formula	symmetry	case	theory	remark	result
MgCdSeS	R3m	-	r2SCAN+rVV10 shifted to the HSE06 gap	-	real part of the refractive index at 589 nm with the electric field perpendicular to c 2.38; n (E ∥ c, λ = 589 nm) 2.34
CuCo4GaS8	F-43m	-	HSE06+SOC	-	intrinsic thermopower at 900 K with a scattering rate proportional to the density of states -162 uV/K
(11$\bar{2}$0)-oriented LiBa$_2$AgP$_2$ surface	No. 187	4.4-Å-thick slab	rev-vdW-DF2	doubtful: it includes the strain energy of another functional's geometry	surface energy γ 0.71 J m-2
K$_3$NaMg$_2$F$_9$	No. 164	-	DFT-r2SCAN	-	potassium 3p occupation number per atom 6.0; K 3p-band center vs. E$_F$ (occupied states) -9.47 eV; fluorine 2p occupation number per atom 5.8; F 2p-band center vs. E$_F$ (occupied states) -1.14 eV
Cu$_2$MgGeTe$_4$	No. 121	substitutional Al on the Ge site (Al$_{\mathrm{Ge}}$), at the defect's most favorable μ limit	r2SCAN+rVV10 with HSE06 band edges	-	formation energy (charge 0, Fermi level at VBM) 0.50 eV; formation energy (charge -1, Fermi level at VBM) 0.54 eV
Sn(OH)Br	C2/m	-	r2SCAN+rVV10	-	electric field gradient V$_{zz}$ at Sn -15.6 ×10²¹ V/m²; quadrupole asymmetry parameter for tin 0.22; electric field gradient V$_{zz}$ at O 9.87 ×10²¹ V/m²; quadrupole asymmetry parameter for oxygen 0.29; O quadrupolar coupling constant C$_Q$ (absolute value) 6.11 MHz; highest-frequency O NQR line 1.80 MHz
monoclinic Y$_2$SiO$_5$(11$\bar{1}$)/orthorhombic CdP$_2$(010)	-	-	r2SCAN+rVV10 with HSE06 band edges	-	valence band step from CdP$_2$ to Y$_2$SiO$_5$ -2.81 eV; conduction band step from CdP$_2$ to Y$_2$SiO$_5$ 1.63 eV
LaY2Co	Pnma	-	DFT-r2SCAN	-	equilibrium crystal shape (ECS) flatness 1.004; Wulff area ratio A$_{hkl}$/A$_{total}$ for the dominant form 21 %; weighted surface energy of the Wulff shape 0.97 J m-2; energy of formation for a particle 5 nanometres in size 0.161 eV per atom; equilibrium morphology sphericity 0.96
LaAgOSe	P4/nmm	(101) surface, 11.2 Å film	HISS+SOC	doubtful: it includes the strain energy of another functional's geometry	surface energy γ 0.78 J m-2
Ba$_{12}$Pd$_5$Cu	No. 12	-	r2SCAN with the coupling to phonons	-	γ (r2SCAN) 30.64 mJ/(mol K²)
ordered Ba$_{0.5}$Sr$_{0.5}$HF$_3$	No. 15	-	DFT-HSE06	-	computed E$_g$ 9.14 eV
LaRh2GaP	P4/nmm	-	DFT-r2SCAN	-	ρλ product along the least favorable axis 16.8 ×10⁻¹⁶ Ω m²
Fe2PtCu	Pmmn	-	DFT-r2SCAN	-	μ_Fe 3.05 μB; μ_Pt 0.39 μB; μ_Cu 0.10 μB
MnPdPt$_2$O$_6$	No. 65	temperature: 300	Boltzmann equation in r2SCAN+U	without scattering by spins	κ$_l$,avg at T = 300 K from r²SCAN+U 28.7 W/mK; κ$_{lat}$ along the lowest-conductivity axis (T = 300 K, BTE, r²SCAN+U) 19.67 W/mK; κ$_{lat}$ anisotropy ratio (max/min) at 300 K from BTE calculations using r2SCAN with a Hubbard U correction 2.00
Cu2CrS4	I-42m	-	r2SCAN+rVV10	-	CBM effective mass 2.20 m₀
CdBeS$_2$	No. 26	T = 600 K	DFT-r2SCAN	-	frequency at 50% cumulative lattice thermal conductivity 43 1/cm; frequency at 90% cumulative lattice thermal conductivity 180 1/cm
Hf$_3$Zr$_3$CN$_3$	No. 8	-	DFT-r2SCAN	-	average DOS within approximately ±0.4 eV of the Fermi level 0.475 states/eV per atom
HfTiSnC	P-3m1	-	DFT-r2SCAN	-	Sn 5p-band center vs. E$_F$ (occupied states) -3.46 eV; carbon 2p occupation number per atom 3.3; C 2p-band center vs. E$_F$ (occupied states) -3.77 eV
Pt$_2$ZrGa	No. 194	-	DFT-r2SCAN	-	unscreened Drude plasma energy 4.37 eV; minimum principal-axis bare plasma energy ħω_p,min 3.04 eV; lowest plasmon frequency 14.18 eV; opaque-surface solar absorptance α$_{sol}$ 52 %; daylight transmittance of a 10 nm film 35 %; hyperbolic window width 0.07 eV
K$_3$YTa$_2$O$_8$	No. 164	-	DFT-r2SCAN	-	CBM effective mass 0.55 m₀
BaMgO2	Cmcm	at 600 K	DFT-r2SCAN	-	100 × F$_{cubic}$/F$_{harmonic}$ at classical thermal displacements 25; percentage of the inverse lifetime of heat-carrying phonons due to four-phonon collisions 25; percentage of κ$_{lat}$ carried by phonon coherences 13
MnGa2TeO8	Cmmm	at 300 K	r2SCAN+U	-	lattice contribution to the thermal conductivity parallel to a 27 W/mK; κ$_L$ along b 13 W/mK; lattice thermal conductivity along [001] 30 W/mK
Y$_2$GeO$_4$(CO$_3$)	No. 2	-	DFT-r2SCAN	-	elastic shear modulus 55.6 GPa; modulus of elasticity 146 GPa; transverse contraction ratio 0.31; calculated density 4.74 g/cc; bulk modulus of elasticity 130 GPa; A^U 0.81
RbP	No. 62	-	r2SCAN+rVV10	-	cell volume per atom 29.7 Å^3/atom